LiSrPuBr6 (P-31c, No. 163) was studied in r2SCAN+rVV10, where its ΔEf equals -2.02 eV atom⁻¹.